Computed values

Calculations on HfCoPtZn in F-43m, cubic with DFT (r2SCAN) (remark: metallic, and in good metals electrons carry most of the heat) yield a Pugh's ductility index (B/G) of 2.80, a longitudinal sound velocity of 4.35 km/s, a transverse acoustic velocity of 2.14 km/s, a Debye velocity of 2.40 km/s, a θD of 289 K and an amorphous limit of the lattice thermal conductivity of 0.78 W/(m K).
Calculations on Zn₂Ni₂O₅ in Cm, monoclinic with r2SCAN+U (remark: the magnetic order is undecided) yield a largest site-resolved magnetic moment of 1.66 μB, a spontaneous magnetization of 0.26 T, an absolute DOS spin polarization at EF of 95 % and a magnetic energy difference ΔE = E_other − EFM (lowest-energy other order) of 0.0 meV per magnetic atom.
Calculations on glassy Te-As-Sb (37 at.% As and 22 at.% Sb, balance Te) with r2SCAN with HSE06's shift (remark: a learned potential made the glass) yield a real part of the refractive index at 1550 nm of 4.700.
Calculations on SrZnNiF₆ in P-31c, trigonal (300 K) with r2SCAN+U yield a κ_lat (a axis) of 3.8 W/(m K), a lattice thermal conductivity κl in the b direction of 3.8 W/(m K) and a κL along c of 3.0 W/(m K).
Calculations on Sr₂ScMg₃Sn₄ in P-4m2, tetragonal with DFT (r2SCAN) yield a mean imaginary part of the interband dielectric function from 800 to 2500 nm of 7.3.
Calculations on substitutional boron on the silicon site (B_Si) in FeSi₂ in Cmce, orthorhombic (16g site at (0.13, 0.04, 0.73)) with r2SCAN with HSE06 band edges (remark: further charges may be stable) yield an E(-/0) - E_VBM of 0.30 eV and an E_CBM - E(-/0) of 1.30 eV.
Calculations on MnFe₃ in I4/mmm, tetragonal with DFT (r2SCAN) yield a formation energy of 0.11 eV atom⁻¹.
Calculations on LuO in P63/mmc with MS-B86bl yield a density of electronic states g(E) within roughly 0.2 eV on either side of the Fermi level of 0.295 states/eV per atom and an average vF of 4.360 10⁵ m/s.
With hybrid DFT (HSE06), we obtain for CsInS₂ in C2/c, monoclinic a calculated Eg^dir of 3.36 eV and a calculated band gap including spin-orbit coupling of 3.33 eV.
With r2SCAN+rVV10, we obtain for Mo₂GaC(0001) (P6₃/mmc) on Bi₂In₄S₉(001) (P2₁/m) a shortest nearest-neighbour distance across the interface of 2.35 Å and an interfacial dipole energy of 2.39 eV.
With DFT (r2SCAN), we obtain for Y2Pd4Zn5 in Fmmm a hyperbolic bandwidth of 0.00 eV and a mean imaginary part of the interband dielectric function from 800 to 2500 nm of 38.
Calculations on the (110) surface of ScHfZn2 in P4/mmm (9.2 Å film) with MS1 yield a density of electronic states g(E) within roughly 0.2 eV on either side of the Fermi level of 0.912 states/eV per atom.
Calculations on AgMn₂InSe₄ in I-42m, tetragonal with r2SCAN+rVV10 yield a vibrational Helmholtz free energy at 50 K of 24 meV per atom, a vibrational Helmholtz free energy at 100 K of 18 meV per atom, a vibrational Helmholtz free energy at 200 K of -8 meV per atom, a vibrational Helmholtz free energy at 298 K of -45 meV per atom, a vibrational Helmholtz free energy at 600 K of -203 meV per atom and a vibrational Helmholtz free energy at 1000 K of -471 meV per atom.
Calculations on SrNdAgSe₂S in Cmcm, orthorhombic with r2SCAN+rVV10 yield a formation energy of -1.80 eV atom⁻¹.
With r2SCAN+rVV10, we obtain for claudetite (As2O3) in P21/c a calculated bandgap energy of 4.17 eV. Experimentally, As2O3 (P21/c) has a band gap of 4.0 eV (monoclinic).
With DFT (r2SCAN), we obtain for Zr₂Ni₃Al₅ in Cmc2₁, orthorhombic a formation energy of -0.64 eV atom⁻¹.